Computed values

- CrMoN₂ (P4/mmm), at 9 GPa: HSE03 (remark: doubtful) theoretical bandgap 0.00 eV
- Ba₂MgSeO₆ (Fm3̄m): r2SCAN with spin–orbit coupling thermoelectric power of the undoped crystal at 900 K -620 μV/K